DFT results

1. orthorhombic WTiSiN (space group Pmm2, No. 25): optB88-vdW volume of the conventional unit cell 51.61 Å³, number of atoms in the cell 4
2. α-Ti (space group P63/mmc): LDA conventional cell volume (2 atoms) 32.44 Å³
3. triclinic TiW2O7 (space group P-1, No. 2): r2SCAN+U+rVV10 unit cell volume 225.4 Å³, number of formula units Z 2
4. tetragonal RbTlIn2Br8 (space group I-4, No. 82): r2SCAN+rVV10 unit cell volume (Z = 2) 853.4 Å³
5. cubic diphosphorus trioxide (space group Fd-3m, No. 227): LDA cell volume V 1218 Å³, number of formula units Z 16
6. tetragonal yttrium orthotantalate (space group I-4m2, No. 119): SevenNet-l3i5 (machine-learned potential) conventional cell volume 181.0 Å³, number of atoms in the cell 12
7. orthorhombic Ti4ZnCd (space group Pmmn, No. 59): HISS conventional cell volume (12 atoms) 205.4 Å³, volume per atom 17.12 Å³
8. Nb6AlPb (space group Pm-3): PET-OMAD-S (machine-learned potential) cell volume (8 atoms) 143.3 Å³
9. monoclinic AlCl2I (space group C2/m, No. 12): rVV10 unit cell volume 527.4 Å³, number of formula units Z 4
10. tetragonal LiLaZn4Ge4 (space group P4mm, No. 99): SevenNet-0 (machine-learned potential) unit cell volume (10 atoms) 196.2 Å³
11. cubic CoRh2Se4 (space group Fd-3m, No. 227): r2SCAN+rVV10 cell volume V (56 atoms) 1084 Å³
12. copper: PBE unit cell volume (4 atoms) 48.77 Å³, volume per atom 12.19 Å³